First-principles data

Compound, Symmetry, Theory, Shortest center-to-vertex distance in the Se coordination polyhedron [angstrom], Maximum first-shell bond length around selenium [angstrom]
ZrMo₂Se₄Te₂, No. 8, r2SCAN+rVV10, 2.499, 2.708